compound  symmetry  functional  Re(ε) at 633 nm  ε″(633 nm)
Ca3YSb2  No. 71  r2SCAN+rVV10  10  5.7